Computed values

compound & space group & system & method & magnetization M [μB per atom] \\
\hline
Ti2CuZn & P4/mmm & - & r2SCAN & 0.47 \\
MnFeCo2Ni8 & Fmm2 & - & optB88-vdW & 1.13 \\
Li3LaP2 & P-3m1 & - & r2SCAN & 0.00 \\
Nb2Si & Pnma & - & r2SCAN & 0.00 \\
C11b Hf2Cu & - & - & r2SCAN+rVV10 & 0.00 \\
MnFeSi & P-62m & (10-10) surface, 5.5 Å film & PBEsol & 1.62 \\
CuHg2AlSe4 & I-4 & - & HSE06+D3 & 0.00 \\
MoCoPt2 & P2_1/m & - & r2SCAN & 0.00 \\